Q: What does a learned potential, harmonic, on a structure that the potential relaxed and DFT didn't give for Na₅Mn₂AlF₁₂ (space group P1̄, triclinic)?
A: The harmonic lattice entropy at 298 K from ML force field phonons is 502 J/(mol K).